Simulation summary

hybrid DFT (HSE06) gives rhombohedral CaGeO3 (calcium metagermanate) (R-3, #148) a conventional cell volume (hexagonal axes, Z = 6) of 346.8 Å³. DFT (r2SCAN) predicts that rhombohedral Sn4ZnRh2 (R-3m, #166) has a unit cell volume (hexagonal axes) of 436.7 Å³ and a number of formula units Z of 3. DFT-LDA predicts that rhombohedral LuAlO3 (lutetium orthoaluminate) (R32, #155) has a cell volume V (hexagonal axes, Z = 6) of 321.4 Å³. DFT (r2SCAN) gives tetragonal SrK2Cl4 (I-42d, #122) a unit cell volume (28 atoms) of 769.4 Å³ and a volume per atom of 27.48 Å³. hybrid DFT (HSE06) predicts that ScHfPt4Si2 (Amm2) has a unit-cell volume (Z = 2) of 253.0 Å³. DFT (r2SCAN) gives orthorhombic RhPt3O5 (Pmm2, #25) a volume of the conventional unit cell of 902.2 Å³ and a number of formula units Z of 8. r²SCAN+rVV10 predicts that cubic OsRbCl6 (F-43m, #216) has a unit cell volume (Z = 4) of 935.4 Å³ and a volume per atom of 29.23 Å³. MACE-MPA-0 (machine-learned potential) gives cubic MoSb (Pm-3m, #221) a cell volume V of 36.20 Å³, a number of atoms in the cell of 2 and a volume per atom of 18.10 Å³. DFT (PBEsol) predicts that Ti2CrCoPt2Al2 (Pmmm) has a cell volume V of 108.6 Å³ and a number of atoms in the cell of 8. DFT (r2SCAN) gives orthorhombic Pb3TlPd2 (Fmm2, #42) a unit cell volume of 559.0 Å³, a number of formula units Z of 4 and a volume per atom of 23.29 Å³. r²SCAN+rVV10 predicts that RbNa2Th6Mg8P8N6H (P3m1) has a cell volume V (Z = 1) of 651.8 Å³. DFT (PBEsol) gives rhombohedral WMo2B6 (R-3m, #166) a conventional cell volume (hexagonal axes, 27 atoms) of 234.1 Å³ and a volume per atom of 8.671 Å³. DFT (r2SCAN) predicts that Ca3CrN3 (Cmcm) has a cell volume V (Z = 4) of 432.0 Å³ and a volume per atom of 15.43 Å³. LAK predicts that cubic RhCuCs2F6 (Fm-3m, #225) has a unit cell volume (Z = 4) of 635.6 Å³. HSE06+D3(BJ) predicts that TlOCl (Pmmn) has a volume of the conventional unit cell (6 atoms) of 121.3 Å³ and a volume per atom of 20.22 Å³. DFT-LDA predicts that rhombohedral ScAlO3 (scandium orthoaluminate) (R3c, #161) has a cell volume (hexagonal axes, 30 atoms) of 283.4 Å³ and a volume per atom of 9.445 Å³. DFT (r2SCAN) gives tetragonal Ga3MgBa (I-4m2, #119) a unit cell volume (10 atoms) of 236.7 Å³. HISS gives Ga5N3Sb2 (R3m) a cell volume (hexagonal axes, Z = 3) of 504.8 Å³. SevenNet-l3i5 (machine-learned potential) predicts that CuGe4Se5 (Immm) has a unit cell volume of 430.0 Å³ and a number of atoms in the cell of 20. SevenNet-0 (machine-learned potential) predicts that dolomite-type SrB2SnO6 (R-3, #148) has a volume of the unit cell (hexagonal axes) of 369.1 Å³, a number of formula units Z of 3 and a volume per atom of 12.30 Å³. vdW-DF3-opt1 predicts that cubic LiTaF6 (lithium hexafluorotantalate) (Fm-3m, #225) has a unit cell volume of 477.0 Å³, a number of atoms in the cell of 32 and a volume per atom of 14.91 Å³. MACE-MPA-0 (machine-learned potential) predicts that NbAgCo2Ni2 (Imm2) has a volume of the unit cell of 154.4 Å³ and a number of atoms in the cell of 12. DFT (PBEsol) gives monoclinic ZnCsAs (C2/m, #12) a conventional cell volume (Z = 4) of 379.9 Å³. DFT (PBE) gives tetragonal Cs4SiSe4 (I-42m, #121) a unit cell volume (18 atoms) of 1031 Å³ and a volume per atom of 57.27 Å³. hybrid DFT (HSE06) gives tetragonal Cu2PtTi (P4/mmm, #123) (remark: doubtful: a missing or small moment may come from starting with too little spin, or none) a unit cell volume of 55.49 Å³ and a number of formula units Z of 1. rVV10 predicts that hexagonal LuHAt2 (P63/mmc, #194) has a cell volume V of 222.2 Å³ and a number of atoms in the cell of 8. DFT (r2SCAN) gives Ge2SbP3 (Pnma) a cell volume V of 589.9 Å³ and a number of formula units Z of 4. DFT (r2SCAN) predicts that orthorhombic In2ZnPt2PdHf3 (Amm2, #38) has a volume of the conventional unit cell (18 atoms) of 330.7 Å³. DFT-LDA gives orthorhombic CdSiAs2 (cadmium silicon diarsenide) (Aem2, #39) a unit-cell volume (32 atoms) of 749.8 Å³ and a volume per atom of 23.43 Å³. DFT (PBEsol) predicts that tetragonal ZnGaRu4Sc2 (P4/mmm, #123) has a volume of the conventional unit cell of 116.2 Å³ and a number of formula units Z of 1. PW91 predicts that tetragonal Zr3HfO8 (P-4m2, #115) has a volume of the conventional unit cell of 174.5 Å³, a number of formula units Z of 1 and a volume per atom of 14.54 Å³. MS2 gives Mn3ZnSeTe3 (P3m1) a unit cell volume (8 atoms) of 232.4 Å³.